With DFT-r2SCAN, we obtain for Sc8InGa2 (Immm, No. 71) a N(E_F) of 0.58 per eV per atom.
Calculations on Ba2Pd5B4 (C2/m, No. 12) with DFT-r2SCAN yield a N(E_F) of 0.30 per eV per atom.
Calculations on Rb4Pa3PuSe8 (R-3m, No. 166) with r2SCAN+rVV10 yield a N(E_F) of 0.42 per eV per atom.
With DFT-r2SCAN, we obtain for ScPd2Al3 (P6/mmm, No. 191) a N(E_F) of 0.38 per eV per atom.